Calculated properties

Task: estimate the DFT-PBE result for fcc Hf.
Answer: unit cell volume 90.38 Å³, number of atoms in the cell 4 and volume per atom 22.59 Å³

Q: What does LAK give for Rb2NiF6 in #225?
A: The volume of the unit cell is 580.4 Å³ and the number of formula units Z is 4.

Q: What does DFT (r2SCAN) give for WMo2Ni3Pd3 in Pmmn?
A: The cell volume (36 atoms) is 486.7 Å³.

Task: estimate the MACE-MPA-0 (machine-learned potential) result for MgCd5O6 in #8.
Answer: unit-cell volume 387.5 Å³ and number of atoms in the cell 24